First-principles data

HgO₆Ta₂ (space group P4₂/mnm, No. 136) was studied in r2SCAN meta-GGA, where its density equals 9.54 g/cm3, its energy relative to competing phases equals 53 meV/atom and its atomisation energy per atom equals 6.18 eV per atom.
Within MACE-MPA-0 (machine-learned potential), CaCSe3 (space group R-3c) (remark: doubtful: it relaxed to a cell whose proportions differ from the given one's by over 8%; without LO-TO splitting) is found to have a maximum zone-center phonon frequency (no LO-TO splitting) of 650 cm^-1.